At the a thermal average over PBEsol's bands (fitted to HSE06's) level, Ca6O8Sn (space group Fm-3m) shows a conduction-band conductivity mass m*σ based on HSE06 band energies of 0.424 m₀.